Cu2HgO4 (No. 141); r2SCAN; C11 176 GPa; C12 36.8 GPa; C13 40.4 GPa; C33 67.5 GPa; C44 16.6 GPa; C66 1.3 GPa
(101)-oriented Zr4NiGa surface (No. 124), 4.1 Å thin film; PBEsol; DOS within ~0.2 eV of E_F 1.196 states/eV per atom
SmNi3Ge3 (No. 139), neutral V(Ge) (4-fold site), 28-atom simulation cell; PBEsol; average outward displacement of the defect's nearest neighbors -0.117 Å; largest displacement magnitude among host-lattice atoms 0.118 Å
Tb2Ti2O7 (Fd-3m); r2SCAN; electron effective mass m* 1.20 m_0
anti-B-sesquioxide-type magnesium nitride (No. 12); r2SCAN; B_0 122 GPa
(11-20)-oriented Sc4IrCoNi2 surface (No. 166), 4.4 Å thin film; r2SCAN; ⟨d_NN⟩ 2.495 Å; film thickness t from the outermost nuclear positions 2.386 Å; minimum nearest-neighbour distance 2.454 Å
PdSCl4 (C2/c); r²SCAN+rVV10 shifted to the HSE06 gap; static index of refraction (electronic only) 1.82; optical dielectric constant 3.32; refractive index n (λ = 589 nm) 1.48; static electronic birefringence 0.238; birefringence at a wavelength of 589 nm 0.492; direct-transition absorption onset at α = 1 × 10⁴ cm⁻¹ 1.38 eV
AcGaN2 (P212121); r²SCAN, of the electrons alone, at long wavelengths; birefringence δ 0.114; RI 2.702
YCuSnSeS2 (No. 63); HSE06+SOC; intrinsic carrier concentration n_i at T = 900 K 8.1e+15 cm⁻³
Li2Cu2Al (R-3m); r2SCAN; magnetic moment 0.0 μB per atom
melt-quenched amorphous O-La-Al (20 at.% La and 20 at.% Al, balance O), Si(O); HSE06 (remark: this method missed its lab check; a learned potential made the glass); σ of the vertical level E − E_V over sites, q = +1 → +2 0.65 eV; σ of the vertical level E − E_V over sites, q = 0 → +1 0.24 eV; σ of the vertical level E − E_V over sites, q = -1 → 0 1.02 eV; σ of the vertical level E − E_V over sites, q = -1 → -2 0.78 eV; σ of the vertical level E − E_V over sites, q = -2 → -1 0.63 eV
Mn2Co4ZnIn (No. 123); LDA; enthalpy of mixing ΔH_mix from the Fm-3m end members MnCo2Zn and MnCo2In 13.90 meV/atom